Simulation summary

## MgHg4Se4Te [Imm2]
PBEsol results
shear modulus (Hill average): 13.45 GPa
Young's modulus (Hill average): 36.88 GPa
Poisson's ratio (Hill average): 0.371
longitudinal speed of sound in a polycrystal: 3.033 km/s
transverse speed of sound in a polycrystal: 1.372 km/s
elastic Debye temperature: 149.0 K

## PdSe [P4_2/mbc], As substitutional on Se (AsSe), most favourable growth environment for this defect, position 16i, (x, y, z) = (0.11, 0.82, 0.22)
r²SCAN with HSE06 band edges results
formation energy with Fermi level at valence band top (charge +1): 0.35 eV
formation energy with Fermi level at valence band top (charge -1): 1.41 eV

## CdMgLaGe2 [I-4m2]
r2SCAN results
colour CIELAB (L*): 79
colour CIELAB (a*): 0.00
colour CIELAB (b*): 6
colour CIELAB (C*): 6

## In2AsP(100) surface [P-4m2], terminated by InP over InAs, from the bulk band edges
HSE06 results
surface electron affinity: 4.48 eV